formula	space group	case	functional	result	lab value
ordered Ge0.5Si0.5C	P-6m2	-	PBE+D3(BJ)	lattice parameter along the a axis 3.161 Å; lattice constant c 6.671 Å; ρ_calc 3.587 g/cm³; mean NN distance 1.825 Å; shortest Ge–neighbor distance in the first coordination shell 1.825 Å; distance from germanium to the furthest atom in its first coordination sphere 1.825 Å	-
alpha-MoB2	P6/mmm	at 12 GPa	DFT-PBEsol	lattice parameter along the a axis 2.987 Å; lattice constant c 3.233 Å; ρ_calc 7.815 g/cm³; mean NN distance 1.938 Å; shortest Mo–neighbor distance in the first coordination shell 2.364 Å; distance from molybdenum to the furthest atom in its first coordination sphere 2.364 Å	MoB2 (AlB2 (C32) type, P6/mmm) at ambient pressure: a = 3.05 Å (boron-deficient, near 70 at.% B, X-ray diffraction); MoB2 (hexagonal, P6/mmm) at ambient pressure: density 7.78 g/cm³ (theoretical density)
ordered Zr0.25Ti1.75N	Amm2	-3% uniaxial deformation along [001]	DFT-PBE	lattice parameter along the a axis 6.189 Å; unit cell dimension b 7.051 Å; lattice constant c 6.965 Å; ρ_calc 5.270 g/cm³; mean NN distance 2.059 Å; shortest Ti–neighbor distance in the first coordination shell 1.988 Å	-
GaCo	-	(110) film, about 12 Å thick	DFT-PBE	lattice parameter along the a axis 2.883 Å; unit cell dimension b 4.077 Å; mean NN distance 2.457 Å; separation of the outermost nuclei along the surface normal 10.59 Å	-